Calculated properties

Calculations on Ga5AgSe4S4 (space group P-42m) with DFT-r2SCAN yield a gap slope with pressure of 37.0 meV/GPa, a computed gap slope with log volume of -1.50 eV, a computed least direct gap slope with log volume of -0.76 eV and a hydrostatic bulk modulus of 40.6 GPa.
Calculations on MnBi12O20 (space group C2) with r2SCAN+U shifted to the HSE06 gap yield a computed onset above band gap of 0.74 eV, an onset of direct absorption at 10 per μm of 4.59 eV, a direct absorption at 589 nm of 0.00 per μm and an efficiency of an ideal solar cell 0.5 μm thick by direct absorption of 3.2 %.
Calculations on a native Mo interstitial in barium trimolybdate (space group P21/c) with r2SCAN with HSE06 band edges yield a zero phonon line (electron capture at charge +6) of 2.25 eV, a relaxation energy (electron capture at charge +6) of 0.88 eV, a mean phonon energy (electron capture at charge +6) of 62 meV, a lower bound on the Huang Rhys factor (electron capture at charge +6) of 14.2, a classical barrier to nonradiative capture (electron capture at charge +6) of 0.53 eV and an emission peak if radiative (electron capture at charge +6) of 1.37 eV.
With r2SCAN with the coupling to phonons, we obtain for NbTi3N4 (space group P63/mmc) (spin-orbit: if heavy) a Sommerfeld coefficient γ in r2SCAN, with any correction for spin-orbit coupling of 17.61 mJ/(mol K²).
Calculations on Hf2BTe (space group R-3m) with DFT-r2SCAN yield a permittivity at 633 nm (ε1) of 7.2 and a permittivity at 633 nm (ε2) of 13.
Calculations on MoSc6O12 (space group R-3) (absolute temperature 600 K) with DFT-r2SCAN yield a frequency below which heat is carried in 100 nm grains (50%) of 84 cm-1 and a frequency below which heat is carried in 100 nm grains (90%) of 318 cm-1.
Calculations on Ge3As4 (space group P-43m) with DFT-r2SCAN yield a bulk modulus of 55 GPa.
With DFT-r2SCAN, we obtain for LuBiO4 (space group P21/c) a hole mass (along b) of 1.9 m_e, a hole mass (at 6° from the normal to the ab plane) of 9.1 m_e and a hole mass (at 6° from a) of 17 m_e.